Within DFT (r2SCAN), Heusler Co2FeGa is found to have a cell volume V (16 atoms) of 182.4 Å³ and a volume per atom of 11.40 Å³.

Within DFT (r2SCAN), trigonal Ta2CSe2 (space group P-3m1) is found to have a cell volume V (Z = 1) of 89.60 Å³.

Within r2SCAN+rVV10, 1T-TiSeS is found to have a cell volume V (3 atoms) of 62.19 Å³ and a volume per atom of 20.73 Å³.

Within DFT (r2SCAN), tetragonal CaGa2SiAs4 (space group I-42m) is found to have a cell volume V of 397.0 Å³, a number of formula units Z of 2 and a volume per atom of 24.81 Å³.

tetragonal CsCuF3 (space group I4/mcm) was studied in PET-MAD-S 1.6 (machine-learned potential), where its cell volume V equals 325.8 Å³ and its number of atoms in the cell equals 20.

orthorhombic LaWN2 (space group Pnma) was studied in DFT (r2SCAN), where its cell volume V (Z = 4) equals 220.8 Å³.

Within DFT (r2SCAN), TaMnSb (space group F-43m) is found to have a cell volume V (12 atoms) of 220.2 Å³.

Within DFT-PBEsol, cubic AuInGe (space group F-43m) is found to have a cell volume V of 261.4 Å³ and a number of atoms in the cell of 12.

Within DFT-PBEsol, Ba2CaNbS6 (space group C2/m) is found to have a cell volume V of 493.7 Å³ and a number of atoms in the cell of 20.

orthorhombic CuAlSeS (space group I212121) was studied in DFT (r2SCAN), where its cell volume V (16 atoms) equals 318.7 Å³ and its volume per atom equals 19.92 Å³.

Within DFT (r2SCAN), TiNiGe half-Heusler is found to have a cell volume V of 177.4 Å³ and a number of formula units Z of 4.

SiGe7 (space group P-43m) was studied in DFT-PBEsol, where its cell volume V equals 180.4 Å³, its number of formula units Z equals 1 and its volume per atom equals 22.56 Å³.

orthorhombic SrLaAlTaO5N (space group Imm2) was studied in DFT (r2SCAN), where its cell volume V equals 241.2 Å³ and its number of formula units Z equals 2.

Within Stillinger-Weber (force field), trigonal Hg2ZnSe3 (space group P3m1) is found to have a cell volume V (Z = 2) of 314.0 Å³.

Within DFT (r2SCAN), tetragonal EuPd2Au (space group P4/mmm) is found to have a cell volume V of 74.44 Å³ and a number of formula units Z of 1.

tetragonal CsPb2Br5 was studied in DFT-PBE, where its cell volume V (Z = 4) equals 1189 Å³.